Calculated properties

[r2SCAN] Ni2MnGa [I4/mmm]: ρ(300 K) = 8.28 g cm⁻³, static-lattice bulk modulus = 164 GPa, K(T = 0 K) = 161 GPa, K(T = 300 K) = 157 GPa, isobaric heat capacity at 300 K = 95.6 J/(mol K), gravimetric heat capacity (T = 300 K) = 0.395 J/(g K); vs experimental value: Ni2MnGa (L2_1, Fm-3m): density = 8.22 g/cm³ (single crystal, X-ray density from cell with a = 5.805 A, X-ray diffraction), bulk modulus = 146 GPa
[r2SCAN+rVV10] 1T-zirconium diselenide (ZrSe2) [P-3m1]: ρ(300 K) = 5.31 g cm⁻³, static-lattice bulk modulus = 29 GPa, K(T = 0 K) = 28 GPa, K(T = 300 K) = 25 GPa, isobaric heat capacity at 300 K = 72.0 J/(mol K), gravimetric heat capacity (T = 300 K) = 0.289 J/(g K); vs experimental value: density = 5.48 g/cm³ (hexagonal)
[r2SCAN] Ca5Ga3 [I4/mcm]: ρ(300 K) = 2.87 g cm⁻³, static-lattice bulk modulus = 33 GPa, K(T = 0 K) = 32 GPa, K(T = 300 K) = 31 GPa, isobaric heat capacity at 300 K = 200.8 J/(mol K), gravimetric heat capacity (T = 300 K) = 0.490 J/(g K)
[r2SCAN] α-tellurium dioxide (TeO2) [P4_12_12]: ρ(300 K) = 5.77 g cm⁻³, static-lattice bulk modulus = 40 GPa, K(T = 0 K) = 38 GPa, K(T = 300 K) = 36 GPa, isobaric heat capacity at 300 K = 60.3 J/(mol K), gravimetric heat capacity (T = 300 K) = 0.378 J/(g K); vs experimental value: density = 5.9 g/cm³, bulk modulus = 43.7 GPa (paratellurite, 298 K, adiabatic), heat capacity = 64.06 J/(mol K) (tetragonal, 298 K)
[r2SCAN+rVV10] Bi3SbTe6 [R-3m]: ρ(300 K) = 7.19 g cm⁻³, static-lattice bulk modulus = 28 GPa, K(T = 0 K) = 27 GPa, K(T = 300 K) = 24 GPa, isobaric heat capacity at 300 K = 249 J/(mol K), gravimetric heat capacity (T = 300 K) = 0.164 J/(g K)